Within r²SCANh, RbBe3ZnPAs2 (Pmm2) is found to have a cell volume of 147.9 Å³ and a number of formula units Z of 1.
Within PET-OMat-S (machine-learned potential), tetragonal Fe₃Ir₄V (I4/mmm, tetragonal) (remark: not the ground state; doubtful: it relaxed to a cell whose proportions differ from the given one's by over 8%) is found to have a cell volume (16 atoms) of 211.6 Å³.
HfGa2 (Cmcm) was studied in BEEF-vdW, where its cell volume equals 218.7 Å³, its number of formula units Z equals 4 and its volume per atom equals 18.22 Å³.
triclinic CP₂Si (P1, triclinic) was studied in PET-OMat-S (machine-learned potential), where its cell volume equals 256.1 Å³ and its number of formula units Z equals 4.